Zr₂Ir₄ZnAl [I4/mmm] by r2SCAN -> magnetic moment 0.00 μB/formula unit